Computed values

Compound & Space group & Method & Result \\
\hline
Zr2NiN & Cmcm & DFT (r2SCAN) & unscreened plasma energy of the conduction electrons 3.92 eV; lowest bare plasma energy over all polarisations 3.26 eV; ħω of the lowest plasmon 14.45 eV; absorptance averaged over the solar spectrum in the opaque limit 47 %; luminous transmittance of a 10 nm thick film 29 %; bandwidth of hyperbolic dispersion 0.00 eV \\
BaPd4In6 & I-42m & DFT (r2SCAN) & unscreened plasma energy of the conduction electrons 3.05 eV; lowest bare plasma energy over all polarisations 2.85 eV; ħω of the lowest plasmon 10.99 eV; LSPR quality factor −ε′/ε″ (λ = 633 nm) 0.01; absorptance averaged over the solar spectrum in the opaque limit 41 %; luminous transmittance of a 10 nm thick film 20 % \\
Au₂Zn₄Sn & P4₂/mnm, no. 136 & DFT (r2SCAN) & unscreened plasma energy of the conduction electrons 5.78 eV; lowest bare plasma energy over all polarisations 5.67 eV; ħω of the lowest plasmon 12.10 eV; LSPR quality factor −ε′/ε″ (λ = 633 nm) 1.1; absorptance averaged over the solar spectrum in the opaque limit 21 %; luminous transmittance of a 10 nm thick film 17 % \\
K6InSn2 & R-3m & DFT (r2SCAN) & unscreened plasma energy of the conduction electrons 2.06 eV; lowest bare plasma energy over all polarisations 1.06 eV; ħω of the lowest plasmon 6.79 eV; absorptance averaged over the solar spectrum in the opaque limit 61 %; luminous transmittance of a 10 nm thick film 50 %; bandwidth of hyperbolic dispersion 0.32 eV \\
GeNb₄Se₈ & P6₃/mmc, no. 194 & DFT (r2SCAN) & unscreened plasma energy of the conduction electrons 1.34 eV; lowest bare plasma energy over all polarisations 0.80 eV; ħω of the lowest plasmon 0.90 eV; optical transparency window width ΔE above the plasmon 0.00 eV; absorptance averaged over the solar spectrum in the opaque limit 64 %; luminous transmittance of a 10 nm thick film 41 % \\
ScHfN₂ & R3̄m, no. 166 & DFT (r2SCAN) & unscreened plasma energy of the conduction electrons 6.78 eV; ħω of the lowest plasmon 2.52 eV; optical transparency window width ΔE above the plasmon 0.48 eV; LSPR quality factor −ε′/ε″ (λ = 633 nm) 6.9; absorptance averaged over the solar spectrum in the opaque limit 24 %; luminous transmittance of a 10 nm thick film 90 % \\
Ag₄Sn₂Se₅ & R3̄m, no. 166 & r²SCAN+rVV10 & unscreened plasma energy of the conduction electrons 2.45 eV; lowest bare plasma energy over all polarisations 1.24 eV; ħω of the lowest plasmon 14.46 eV; absorptance averaged over the solar spectrum in the opaque limit 58 %; luminous transmittance of a 10 nm thick film 31 %; bandwidth of hyperbolic dispersion 0.00 eV \\
La₂Zn₂In & Cmmm, no. 65 & DFT (r2SCAN) & unscreened plasma energy of the conduction electrons 3.65 eV; lowest bare plasma energy over all polarisations 3.20 eV; ħω of the lowest plasmon 12.04 eV; LSPR quality factor −ε′/ε″ (λ = 633 nm) 0.10; absorptance averaged over the solar spectrum in the opaque limit 41 %; luminous transmittance of a 10 nm thick film 24 % \\
Ba₂Zn₃InGa₄ & P4̄m2, no. 115 & DFT (r2SCAN) & unscreened plasma energy of the conduction electrons 4.94 eV; lowest bare plasma energy over all polarisations 3.78 eV; ħω of the lowest plasmon 11.24 eV; absorptance averaged over the solar spectrum in the opaque limit 39 %; luminous transmittance of a 10 nm thick film 24 %; bandwidth of hyperbolic dispersion 0.00 eV \\
Ba₂Pd₃As & Pmm2, no. 25 & DFT (r2SCAN) & unscreened plasma energy of the conduction electrons 2.96 eV; lowest bare plasma energy over all polarisations 1.22 eV; ħω of the lowest plasmon 9.35 eV; absorptance averaged over the solar spectrum in the opaque limit 53 %; luminous transmittance of a 10 nm thick film 38 %; bandwidth of hyperbolic dispersion 0.00 eV \\
CaAu₂GaAl & I4̄m2, no. 119 & DFT (r2SCAN) & unscreened plasma energy of the conduction electrons 6.34 eV; lowest bare plasma energy over all polarisations 5.45 eV; ħω of the lowest plasmon 12.10 eV; LSPR quality factor −ε′/ε″ (λ = 633 nm) 0.91; absorptance averaged over the solar spectrum in the opaque limit 28 %; luminous transmittance of a 10 nm thick film 29 % \\
Y₂PdAg & P2₁/m, no. 11 & DFT (r2SCAN) & unscreened plasma energy of the conduction electrons 3.76 eV; lowest bare plasma energy over all polarisations 3.08 eV; ħω of the lowest plasmon 11.63 eV; LSPR quality factor −ε′/ε″ (λ = 633 nm) 0.44; absorptance averaged over the solar spectrum in the opaque limit 39 %; luminous transmittance of a 10 nm thick film 38 % \\
VPd₆Pt₂ & Fmmm, no. 69 & DFT (r2SCAN) & unscreened plasma energy of the conduction electrons 4.71 eV; lowest bare plasma energy over all polarisations 4.52 eV; LSPR quality factor −ε′/ε″ (λ = 633 nm) 0.79; absorptance averaged over the solar spectrum in the opaque limit 25 %; luminous transmittance of a 10 nm thick film 14 %; bandwidth of hyperbolic dispersion 0.00 eV \\
Sr2AuGe & P4/mmm & DFT (r2SCAN) & unscreened plasma energy of the conduction electrons 4.00 eV; lowest bare plasma energy over all polarisations 3.08 eV; ħω of the lowest plasmon 2.38 eV; optical transparency window width ΔE above the plasmon 0.00 eV; LSPR quality factor −ε′/ε″ (λ = 633 nm) 0.76; absorptance averaged over the solar spectrum in the opaque limit 40 % \\
HfNbSn & I4mm, no. 107 & DFT (r2SCAN) & unscreened plasma energy of the conduction electrons 2.26 eV; lowest bare plasma energy over all polarisations 1.59 eV; ħω of the lowest plasmon 17.88 eV; absorptance averaged over the solar spectrum in the opaque limit 46 %; luminous transmittance of a 10 nm thick film 20 %; bandwidth of hyperbolic dispersion 0.00 eV \\
Ba₂MgAg₄Ga₃ & P4̄m2, no. 115 & DFT (r2SCAN) & unscreened plasma energy of the conduction electrons 4.01 eV; lowest bare plasma energy over all polarisations 3.35 eV; ħω of the lowest plasmon 9.46 eV; LSPR quality factor −ε′/ε″ (λ = 633 nm) 0.78; absorptance averaged over the solar spectrum in the opaque limit 33 %; luminous transmittance of a 10 nm thick film 34 % \\
Sr₂Cu₃Au & Fmmm, no. 69 & DFT (r2SCAN) & unscreened plasma energy of the conduction electrons 4.61 eV; lowest bare plasma energy over all polarisations 4.00 eV; ħω of the lowest plasmon 7.32 eV; LSPR quality factor −ε′/ε″ (λ = 633 nm) 0.47; absorptance averaged over the solar spectrum in the opaque limit 40 %; luminous transmittance of a 10 nm thick film 40 % \\
YSc₂RhGa₃Ge₂ & Amm2, no. 38 & DFT (r2SCAN) & unscreened plasma energy of the conduction electrons 2.77 eV; lowest bare plasma energy over all polarisations 2.57 eV; ħω of the lowest plasmon 15.49 eV; absorptance averaged over the solar spectrum in the opaque limit 49 %; luminous transmittance of a 10 nm thick film 21 %; bandwidth of hyperbolic dispersion 0.00 eV \\
YSb₃ & Pmm2, no. 25 & r²SCAN+rVV10 & unscreened plasma energy of the conduction electrons 1.89 eV; lowest bare plasma energy over all polarisations 0.72 eV; ħω of the lowest plasmon 14.90 eV; absorptance averaged over the solar spectrum in the opaque limit 41 %; luminous transmittance of a 10 nm thick film 16 %; bandwidth of hyperbolic dispersion 0.14 eV \\
CuAuAl & I4mm, no. 107 & DFT (r2SCAN) & unscreened plasma energy of the conduction electrons 7.66 eV; lowest bare plasma energy over all polarisations 6.47 eV; ħω of the lowest plasmon 15.19 eV; LSPR quality factor −ε′/ε″ (λ = 633 nm) 0.67; absorptance averaged over the solar spectrum in the opaque limit 32 %; luminous transmittance of a 10 nm thick film 31 % \\
Ca3Au4P2 & C2/m & DFT (r2SCAN) & unscreened plasma energy of the conduction electrons 3.93 eV; lowest bare plasma energy over all polarisations 0.81 eV; ħω of the lowest plasmon 12.70 eV; absorptance averaged over the solar spectrum in the opaque limit 54 %; luminous transmittance of a 10 nm thick film 24 %; bandwidth of hyperbolic dispersion 0.88 eV \\
SrMg8Zn4 & I4/mmm & DFT (r2SCAN) & unscreened plasma energy of the conduction electrons 5.13 eV; lowest bare plasma energy over all polarisations 4.63 eV; ħω of the lowest plasmon 11.29 eV; LSPR quality factor −ε′/ε″ (λ = 633 nm) 1.3; absorptance averaged over the solar spectrum in the opaque limit 20 %; luminous transmittance of a 10 nm thick film 20 % \\
V₄W₅Cr & P4/mmm, no. 123 & DFT (r2SCAN) & unscreened plasma energy of the conduction electrons 6.82 eV; lowest bare plasma energy over all polarisations 6.19 eV; ħω of the lowest plasmon 12.19 eV; absorptance averaged over the solar spectrum in the opaque limit 36 %; luminous transmittance of a 10 nm thick film 17 %; bandwidth of hyperbolic dispersion 0.00 eV \\
Sr₂Pd₃SnAs₄ & P4̄m2, no. 115 & DFT (r2SCAN) & unscreened plasma energy of the conduction electrons 3.31 eV; lowest bare plasma energy over all polarisations 1.70 eV; ħω of the lowest plasmon 13.20 eV; absorptance averaged over the solar spectrum in the opaque limit 46 %; luminous transmittance of a 10 nm thick film 38 %; bandwidth of hyperbolic dispersion 0.00 eV \\
Pd₆GaTe & P4/mmm, no. 123 & DFT (r2SCAN) & unscreened plasma energy of the conduction electrons 3.03 eV; lowest bare plasma energy over all polarisations 2.38 eV; LSPR quality factor −ε′/ε″ (λ = 633 nm) 0.21; absorptance averaged over the solar spectrum in the opaque limit 38 %; luminous transmittance of a 10 nm thick film 16 %; bandwidth of hyperbolic dispersion 0.00 eV \\
Sc₄Ni₂PtAu & R3̄m, no. 166 & DFT (r2SCAN) & unscreened plasma energy of the conduction electrons 4.75 eV; ħω of the lowest plasmon 12.48 eV; LSPR quality factor −ε′/ε″ (λ = 633 nm) 0.23; absorptance averaged over the solar spectrum in the opaque limit 39 %; luminous transmittance of a 10 nm thick film 48 %; bandwidth of hyperbolic dispersion 0.00 eV \\
BaRhP & P2₁3, no. 198 & DFT (r2SCAN) & unscreened plasma energy of the conduction electrons 2.27 eV; ħω of the lowest plasmon 12.15 eV; absorptance averaged over the solar spectrum in the opaque limit 53 %; luminous transmittance of a 10 nm thick film 27 %; avg. Im ε_inter for λ from 800 to 2500 nm 22 \\
La₂Ni₃PdGa₂ & P3m1, no. 156 & DFT (r2SCAN) & unscreened plasma energy of the conduction electrons 4.47 eV; lowest bare plasma energy over all polarisations 3.28 eV; ħω of the lowest plasmon 12.54 eV; LSPR quality factor −ε′/ε″ (λ = 633 nm) 0.06; absorptance averaged over the solar spectrum in the opaque limit 41 %; luminous transmittance of a 10 nm thick film 28 % \\
Zr₂Ag & I4/mmm, no. 139 & DFT (r2SCAN) & unscreened plasma energy of the conduction electrons 3.86 eV; lowest bare plasma energy over all polarisations 3.74 eV; ħω of the lowest plasmon 12.97 eV; LSPR quality factor −ε′/ε″ (λ = 633 nm) 0.00; absorptance averaged over the solar spectrum in the opaque limit 41 %; luminous transmittance of a 10 nm thick film 18 % \\
ZrSnSb & Fddd, no. 70 & DFT (r2SCAN) & unscreened plasma energy of the conduction electrons 3.12 eV; lowest bare plasma energy over all polarisations 2.55 eV; ħω of the lowest plasmon 15.78 eV; absorptance averaged over the solar spectrum in the opaque limit 45 %; luminous transmittance of a 10 nm thick film 19 %; bandwidth of hyperbolic dispersion 0.00 eV \\
Ag₄SeF & P2₁/m, no. 11 & DFT (r2SCAN) & unscreened plasma energy of the conduction electrons 2.38 eV; lowest bare plasma energy over all polarisations 1.57 eV; absorptance averaged over the solar spectrum in the opaque limit 68 %; luminous transmittance of a 10 nm thick film 50 %; bandwidth of hyperbolic dispersion 0.05 eV; avg. Im ε_inter for λ from 800 to 2500 nm 6.4 \\
BaCaAu₃ & Cmcm, no. 63 & DFT (r2SCAN) & unscreened plasma energy of the conduction electrons 3.70 eV; lowest bare plasma energy over all polarisations 3.25 eV; ħω of the lowest plasmon 8.95 eV; LSPR quality factor −ε′/ε″ (λ = 633 nm) 0.35; absorptance averaged over the solar spectrum in the opaque limit 47 %; luminous transmittance of a 10 nm thick film 44 % \\